Simulation summary

According to r2SCAN meta-GGA, LiNaRb$_{3}$I$_{5}$ (space group Imm2, No. 44) has a calculated bandgap of 4.18 eV.

At the HSE06 hybrid DFT level, Cs$_{3}$P$_{7}$ (space group P4$_{1}$, No. 76) shows a calculated bandgap of 3.08 eV.

According to r2SCAN+D3(BJ)+SOC, C$_{2}$H$_{6}$Se$_{6}$ (space group P2$_{1}$/c, No. 14) (under uniaxial strain of -1.5% in the [010] direction) has a calculated bandgap of 0.55 eV.

According to MN12-SX, ZnCdRb$_{2}$F$_{6}$ (space group Fm$\bar{3}$m, No. 225) has a calculated bandgap of 5.52 eV.

At the r2SCAN meta-GGA level, ZnTaTiC (space group R3m, No. 160) shows a calculated bandgap of 0.00 eV.

According to HSE06 hybrid DFT, TiRbBr$_{5}$ (space group Imm2, No. 44) has a calculated bandgap of 2.92 eV.

According to HISS, ferroelectric lithium tantalate (space group R3c, No. 161) (structure relaxed at the r²SCAN level) has a calculated bandgap of 6.26 eV. In the lab, it shows a band gap of 4.7 eV.

According to HSE06 hybrid DFT, CuLi$_{5}$O$_{3}$ (space group P3m1, No. 156) has a calculated bandgap of 2.90 eV.

According to PBEsol+DMFT, Fe$_{2}$LaGe (space group R$\bar{3}$m, No. 166) has a calculated bandgap of 0.00 eV.

At the HSE06 hybrid DFT level, MnZn$_{2}$PN$_{4}$ (space group I$\bar{4}$2m, No. 121) shows a calculated bandgap of 1.05 eV.

According to AM05, SnCoFe$_{2}$ (space group F$\bar{4}$3m, No. 216) has a calculated bandgap of 0.00 eV.

At the r2SCAN meta-GGA level, Ba8Ni3Si43 (space group R32) shows a calculated bandgap of 0.00 eV.